rhombohedral barium titanium oxide
functional: G₀W₀@r2SCAN, with spin-orbit coupling where it matters, averaged at 300 K, over all directions
mean hole mass by G0W0: 2.05 mₑ